Computed values

Task: estimate the DFT (r2SCAN) result for HfNbSi2As2 (space group P4mm).
Answer: occupied As 4s band center relative to the Fermi level -11.08 eV, electron occupation of the 4p subshell per arsenic atom 3.5 and occupied As 4p band center relative to the Fermi level -3.23 eV

Task: estimate the PET-OMat-S (machine-learned potential) result for tetragonal calcium palladium boride CaPd3B (space group P4mm) (+3% [001]/[110] shear strain).
Answer: min. optical phonon freq. at Γ (imag. as negative) 104.1 cm^-1